W2Ti3ZrSi4 (Amm2) was studied in PET-OMAD-S (machine-learned potential), where its unit-cell volume equals 299.7 Å³, its number of formula units Z equals 2 and its volume per atom equals 14.98 Å³.
Sb4Se4Br3Cl (Cm) was studied in rVV10, where its unit-cell volume equals 724.2 Å³ and its number of formula units Z equals 2.
Within SevenNet-0 (machine-learned potential), AlGa2ZnBa (I-4m2) is found to have a unit-cell volume of 228.4 Å³, a number of atoms in the cell of 10 and a volume per atom of 22.84 Å³.
Mg3H4O5 (P-3m1) was studied in rev-vdW-DF2, where its unit-cell volume (12 atoms) equals 100.1 Å³ and its volume per atom equals 8.341 Å³.
Within PBEsol, GaAlTe3 (Imma) is found to have a unit-cell volume (20 atoms) of 550.8 Å³.
Within r2SCAN+rVV10, SrRbSb (P4/nmm) is found to have a unit-cell volume of 270.1 Å³ and a number of formula units Z of 2.
Within r2SCAN+rVV10, Cd4HgTe5 (I-4) is found to have a unit-cell volume (20 atoms) of 692.6 Å³.
zinc-blende BeS was studied in PET-MAD-S 1.6+D3(BJ) (machine-learned potential), where its unit-cell volume equals 113.6 Å³, its number of formula units Z equals 4 and its volume per atom equals 14.20 Å³.